DFT results

BaInO2F (P-6m2) / r2SCAN / total spin moment per formula unit 0.00 μB